First-principles data

1. Pt₂SeS (P-4m2, no. 115), p-type carriers: r2SCAN with spin–orbit coupling (remark: The undoped crystal's own electrons and holes change the coefficient by 10 μV/K or more up to 10¹⁹ per cm³ at 600 K and up to 10²⁰ at 900 K, and the second set's often at heavier doping and lower temperature too. Those values hang on the gap, and on giving electrons and holes the same relaxation time. r2SCAN usually makes a gap too narrow. HSE06 gives these bands a gap of 1.38 eV) max. power factor/τ (T = 300 K) 29 ×10¹⁰ W/(m K² s), max. power factor/τ (T = 600 K) 72 ×10¹⁰ W/(m K² s), max. power factor/τ (T = 900 K) 110 ×10¹⁰ W/(m K² s)
2. FeSbSe (P2₁/c, no. 14), electrons as charge carriers: r2SCAN with spin–orbit coupling (remark: The undoped crystal's own electrons and holes change the coefficient by 10 μV/K or more up to 10¹⁹ per cm³ at 600 K and up to 10²⁰ at 900 K, and the second set's often at heavier doping and lower temperature too. Those values hang on the gap, and on giving electrons and holes the same relaxation time. r2SCAN usually makes a gap too narrow) max. power factor/τ (T = 300 K) 19 ×10¹⁰ W/(m K² s), max. power factor/τ (T = 600 K) 40 ×10¹⁰ W/(m K² s), max. power factor/τ (T = 900 K) 52 ×10¹⁰ W/(m K² s)
3. melilite-type Y₂Be₂GeO₇, p-type carriers: HSE06 with spin–orbit coupling max. power factor/τ (T = 300 K) 18 ×10¹⁰ W/(m K² s), max. power factor/τ (T = 600 K) 20 ×10¹⁰ W/(m K² s), max. power factor/τ (T = 900 K) 20 ×10¹⁰ W/(m K² s)
4. PbZr₃O₄F₆ (Fm-3m, no. 225), p-type carriers: r2SCAN with spin–orbit coupling max. power factor/τ (T = 300 K) 4.0 ×10¹⁰ W/(m K² s), max. power factor/τ (T = 600 K) 10 ×10¹⁰ W/(m K² s), max. power factor/τ (T = 900 K) 19 ×10¹⁰ W/(m K² s)
5. CaBO₂(OH) (P2₁/c, no. 14), p-type carriers: HSE06 with spin–orbit coupling max. power factor/τ (T = 300 K) 19 ×10¹⁰ W/(m K² s), max. power factor/τ (T = 600 K) 27 ×10¹⁰ W/(m K² s), max. power factor/τ (T = 900 K) 27 ×10¹⁰ W/(m K² s)
6. HgSnS (Cmcm, no. 63), p-type carriers: HSE06 with spin–orbit coupling max. power factor/τ (T = 300 K) 1.7 ×10¹⁰ W/(m K² s), max. power factor/τ (T = 600 K) 6.9 ×10¹⁰ W/(m K² s), max. power factor/τ (T = 900 K) 15 ×10¹⁰ W/(m K² s)
7. Sr₈P₅F (I-4, no. 82), p-type carriers: HSE06 with spin–orbit coupling max. power factor/τ (T = 300 K) 8.1 ×10¹⁰ W/(m K² s), max. power factor/τ (T = 600 K) 18 ×10¹⁰ W/(m K² s), max. power factor/τ (T = 900 K) 24 ×10¹⁰ W/(m K² s)
8. Cd₂P₃Cl (C2/c, no. 15), electrons as charge carriers: HSE06 with spin–orbit coupling max. power factor/τ (T = 300 K) 5.0 ×10¹⁰ W/(m K² s), max. power factor/τ (T = 600 K) 14 ×10¹⁰ W/(m K² s), max. power factor/τ (T = 900 K) 24 ×10¹⁰ W/(m K² s)
9. CsAu₃Se₂ (P-3m1, no. 164), electrons as charge carriers: HSE06 with spin–orbit coupling (S²σ/τ)_max at T = 300 K subject to abs(S) ≥ 100 μV/K 12 ×10¹⁰ W/(m K² s)
10. CaTe3O8 (C2/c), holes: r2SCAN with spin–orbit coupling max. power factor/τ (T = 300 K) 26 ×10¹⁰ W/(m K² s), max. power factor/τ (T = 600 K) 38 ×10¹⁰ W/(m K² s), max. power factor/τ (T = 900 K) 43 ×10¹⁰ W/(m K² s)
11. TiNb(PO₄)₃ (R3c, no. 161), electrons as charge carriers: r2SCAN with spin–orbit coupling (remark: The electrons are so heavy that they may hop rather than move in bands, which the calculation assumes) max. power factor/τ (T = 300 K) 6.8 ×10¹⁰ W/(m K² s), max. power factor/τ (T = 600 K) 7.6 ×10¹⁰ W/(m K² s), max. power factor/τ (T = 900 K) 7.3 ×10¹⁰ W/(m K² s)
12. Lu₃AlO₆ (R-3, no. 148), electrons as charge carriers: HSE06 with spin–orbit coupling max. power factor/τ (T = 300 K) 2.6 ×10¹⁰ W/(m K² s), max. power factor/τ (T = 600 K) 7.4 ×10¹⁰ W/(m K² s), max. power factor/τ (T = 900 K) 13 ×10¹⁰ W/(m K² s)
13. CuAu-ordered GaAlAs₂ (P-4m2, no. 115), electrons as charge carriers: HSE06 with spin–orbit coupling max. power factor/τ (T = 300 K) 12 ×10¹⁰ W/(m K² s), max. power factor/τ (T = 600 K) 44 ×10¹⁰ W/(m K² s), max. power factor/τ (T = 900 K) 90 ×10¹⁰ W/(m K² s)
14. Ba3Ti3O6(BO3)2 (P-62m), electrons: HSE06 with spin–orbit coupling max. power factor/τ (T = 300 K) 7.0 ×10¹⁰ W/(m K² s), max. power factor/τ (T = 600 K) 15 ×10¹⁰ W/(m K² s), max. power factor/τ (T = 900 K) 20 ×10¹⁰ W/(m K² s)
15. La₃BiO₇ (Cmcm, no. 63), p-type carriers: HSE06 with spin–orbit coupling max. power factor/τ (T = 300 K) 8.4 ×10¹⁰ W/(m K² s), max. power factor/τ (T = 600 K) 16 ×10¹⁰ W/(m K² s), max. power factor/τ (T = 900 K) 19 ×10¹⁰ W/(m K² s)
16. SrAl₂Sb₂ (R-3m, no. 166), p-type carriers: r2SCAN with spin–orbit coupling (remark: The undoped crystal's own electrons and holes change the coefficient by 10 μV/K or more up to 10¹⁸ per cm³ at 300 K, up to 10¹⁹ at 600 K and up to 10¹⁹ at 900 K, and the second set's often at heavier doping and lower temperature too. Those values, of which some even have their sign reversed, hang on the gap, and on giving electrons and holes the same relaxation time. r2SCAN usually makes a gap too narrow. HSE06 gives these bands a gap of 0.29 eV) (S²σ/τ)_max at T = 600 K subject to abs(S) ≥ 100 μV/K 4.9 ×10¹⁰ W/(m K² s), (S²σ/τ)_max at T = 900 K subject to abs(S) ≥ 100 μV/K 8.5 ×10¹⁰ W/(m K² s)